{"compound": "LaAsTe(100) (Pnma)/K3Sb(0001) (P63/mmc) stack", "method": "r²SCAN+rVV10 with HSE06 band edges", "electron barrier from K3Sb into LaAsTe [eV]": -0.46}
{"compound": "LaAsTe(001) (Pnma)/OsSb2(010) (Pnnm) stack", "method": "r²SCAN+rVV10 with HSE06 band edges", "electron barrier from OsSb2 into LaAsTe [eV]": -0.07}
{"compound": "CuInS2(110) (I-42d)/Si(110) (Fd-3m) stack", "method": "r²SCAN+rVV10 with dielectric-dependent hybrid r²SCAN band edges", "remark": "this method missed its lab check", "electron barrier from Si into CuInS2 [eV]": -0.42}
{"compound": "F-43m GaP(100) on F-43m ZnS(100), fit 2", "method": "r²SCAN+rVV10 with HSE06 band edges", "remark": "this method missed its lab check", "electron barrier from ZnS into GaP [eV]": -0.46}
{"compound": "InP(110) (F-43m)/CuInSe2(110) (I-42d) stack", "method": "r²SCAN+rVV10 with HSE06 band edges", "remark": "this method missed its lab check", "electron barrier from CuInSe2 into InP [eV]": 0.46}
{"compound": "ZnTe(110) (F-43m)/CdS(110) (F-43m) stack", "method": "HSE", "remark": "this method missed its lab check", "electron barrier from CdS into ZnTe [eV]": 1.29}
{"compound": "ZnSe(110) (F-43m)/AlP(110) (F-43m) stack", "method": "r²SCAN+rVV10", "remark": "this method missed its lab check", "electron barrier from AlP into ZnSe [eV]": -0.04}
{"compound": "KSnAs(10-10) (P63mc)/BaMg2Bi2(0001) (P-3m1) stack", "method": "r²SCAN+rVV10 with HSE06 band edges", "electron barrier from BaMg2Bi2 into KSnAs [eV]": 0.32}
{"compound": "CdS(100) (F-43m)/CdSe(100) (F-43m) stack, coincidence cell 4", "method": "r²SCAN+rVV10 with dielectric-dependent hybrid r²SCAN band edges", "remark": "this method missed its lab check", "electron barrier from CdSe into CdS [eV]": 0.28}
{"compound": "MgGeP2(101) (I-42d)/CuAlSe2(101) (I-42d) stack, coincidence cell 2", "method": "r²SCAN+rVV10 with dielectric-dependent hybrid r²SCAN band edges", "remark": "this method missed its lab check", "electron barrier from CuAlSe2 into MgGeP2 [eV]": -0.38}